DFT results

Bi3Ga5O12 (P1) by DFT (r2SCAN) → shear modulus μ 53 GPa, E 134 GPa
NaAlP (P-3m1) by DFT (r2SCAN) → shear modulus μ 16 GPa, E 39 GPa